Simulation summary

At the DFT-PBEsol level, AlB2-type NbB2 ((10-10) in-plane biaxial strain of -1.6%) (remark: without LO-TO splitting) shows a highest Γ-point phonon frequency of 867 1/cm. At the DFT-r2SCAN level, orthorhombic Y3TaO7 in Cmcm (remark: has imaginary modes; without LO-TO splitting) shows a highest Γ-point phonon frequency of 886 1/cm.